Computed values

Crystal & Symmetry & Functional & Result \\
\hline
HfTiTl4Al6 & Pmm2 & PBEsol & volume of the conventional unit cell 241.9 Å³; number of formula units Z 1 \\
MgSnSe2 & P-3m1 & PBEsol & volume of the conventional unit cell 95.30 Å³; number of atoms in the cell 4 \\
Ba2Mg2AlGa5 & C222 & LDA & volume of the conventional unit cell 448.5 Å³; number of atoms in the cell 20; volume per atom 22.42 Å³ \\
SrCrNiP2 & F222 & r2SCAN & volume of the conventional unit cell (20 atoms) 345.1 Å³ \\
SrIrCoO6 & P312, no. 149 & r2SCAN & volume of the conventional unit cell 116.7 Å³; number of atoms in the cell 9 \\
RbCdIrH6 & F-43m, no. 216 & PBEsol & volume of the conventional unit cell 409.9 Å³; number of atoms in the cell 36 \\
LaNiGa3 & I-4m2, no. 119 & SevenNet-l3i5 (machine-learned potential) & volume of the conventional unit cell 189.5 Å³; number of atoms in the cell 10 \\
VSnS3Se & P3m1, no. 156 & r2SCAN+D3(BJ) & volume of the conventional unit cell 127.3 Å³; number of formula units Z 1 \\